Calculated properties

GGA-PBEsol gives monoclinic Cs₂KInF₄ [No. 8] a volume of the unit cell of 388.9 Å³, a number of atoms in the cell of 16 and a volume per atom of 24.30 Å³.
r²SCAN predicts that orthorhombic NaVO₃·H₂O [No. 33] has a volume of the unit cell (32 atoms) of 358.4 Å³ and a volume per atom of 11.20 Å³.
r²SCAN gives Sr2CuO3 [Immm] a unit-cell volume of 174.6 Å³, a number of atoms in the cell of 12 and a volume per atom of 14.55 Å³.
r²SCAN predicts that monoclinic CsInSe₂ [No. 15] has a volume of the conventional unit cell of 616.3 Å³ and a number of formula units Z of 4.
rev-vdW-DF2 gives Nb2MoTe6 [C2/m] a unit cell volume of 476.5 Å³, a number of atoms in the cell of 18 and a volume per atom of 26.47 Å³.
revTPSS predicts that trigonal In₂Al₄N₅P [No. 156] has a cell volume (12 atoms) of 163.1 Å³.
r²SCAN+rVV10 predicts that monoclinic Al₃O₄ [No. 11] has a unit-cell volume (Z = 6) of 422.1 Å³.
r²SCAN+rVV10 gives rock salt magnesium sulphide a unit cell volume (8 atoms) of 139.8 Å³.
PET-OMat-S (machine-learned potential) predicts that monoclinic CoNiSi₄ [No. 12] has a volume of the conventional unit cell of 310.7 Å³ and a number of atoms in the cell of 24.
r²SCAN gives rhombohedral Sc₁₅Hf₇Al₁₃C₂₈ [No. 146] a unit cell volume (hexagonal axes, Z = 3) of 2328 Å³.
AM05 gives cubic ZnSn₂ [No. 225] a volume of the unit cell of 297.7 Å³ and a number of formula units Z of 4.
r²SCAN predicts that cubic Be₄OsGe [No. 216] has a unit cell volume of 229.9 Å³ and a number of formula units Z of 4.
r²SCAN+rVV10 gives La2SiO4I2 [P-1] a cell volume of 802.1 Å³, a number of formula units Z of 4 and a volume per atom of 22.28 Å³.
PET-OMAD-S (machine-learned potential) gives hexagonal cobalt(II) selenide [No. 194] a conventional cell volume (4 atoms) of 55.59 Å³.
GGA-PBE gives orthorhombic Fe₂CoNi [No. 65] a unit cell volume of 90.60 Å³ and a number of atoms in the cell of 8.
PET-OMat-S (machine-learned potential) predicts that cubic tantalum mononitride has a unit cell volume (Z = 4) of 86.28 Å³.
PET-OMAD-S (machine-learned potential) gives Ti3AlCN [P-3m1] a unit cell volume of 144.6 Å³, a number of formula units Z of 2 and a volume per atom of 12.05 Å³.
EAM (force field) gives orthorhombic Ti₅Al₃ [No. 69] a unit cell volume of 562.9 Å³, a number of formula units Z of 4 and a volume per atom of 17.59 Å³.
r²SCAN gives Al3GaN4 [I-42m] a unit cell volume of 170.5 Å³, a number of formula units Z of 2 and a volume per atom of 10.65 Å³.
MACE-MPA-0 (machine-learned potential) predicts that orthorhombic Pd₃Ni₃Cd₂ [No. 47] has a unit-cell volume of 118.9 Å³ and a number of atoms in the cell of 8.
optPBE-vdW predicts that monoclinic SrPb₅Se₆ [No. 12] has a cell volume (Z = 2) of 736.1 Å³.
r²SCAN+U gives rhombohedral Fe₃AlO₆ [No. 146] a unit cell volume (hexagonal axes) of 292.2 Å³ and a number of atoms in the cell of 30.
r²SCAN+rVV10 gives hexagonal NaBiSb [No. 187] a cell volume of 86.55 Å³ and a number of formula units Z of 1.
SevenNet-l3i5 (machine-learned potential) gives monoclinic Pb₄S₃Se [No. 13] a cell volume (16 atoms) of 445.6 Å³.